First-principles data

K<sub>2</sub>BaRuO<sub>4</sub> (space group I-4m2) was studied in r2SCAN, where its unit cell volume (16 atoms) equals 278.7 Å³.
Within r²SCAN+rVV10, Y<sub>2</sub>SiS (space group I4<sub>1</sub>/amd) is found to have a unit cell volume of 368.8 Å³ and a number of atoms in the cell of 16.
Within SevenNet-0 (machine-learned potential), rhombohedral lanthanum aluminate (space group R-3c) is found to have a unit cell volume (hexagonal axes, Z = 6) of 334.4 Å³.
calcium hafnate (CaHfO<sub>3</sub>) (space group Pnma) was studied in r²SCAN+rVV10, where its unit cell volume (20 atoms) equals 235.4 Å³ and its volume per atom equals 11.77 Å³.
Ba<sub>2</sub>Cd<sub>2</sub>Au<sub>4</sub>ZnHg (space group C222) was studied in PBEsol, where its conventional cell volume (20 atoms) equals 484.9 Å³.
Within r2SCAN, In3BN2P2 (space group P-4m2) is found to have a volume of the unit cell of 134.2 Å³, a number of atoms in the cell of 8 and a volume per atom of 16.77 Å³.
GaAl<sub>2</sub>AsSb<sub>2</sub> (space group P3m1) was studied in PBE, where its unit-cell volume equals 167.1 Å³, its number of atoms in the cell equals 6 and its volume per atom equals 27.85 Å³.
Within r2SCAN, La2Rh2PdGe3 (space group Amm2) is found to have a unit cell volume (Z = 2) of 321.8 Å³.